Ag3Rh on a-ZrO2 / r²SCAN (remark: a learned potential made the glass) / work function of the parted electrode: 4.232 eV / unrelaxed work of separation: 0.568 J/m²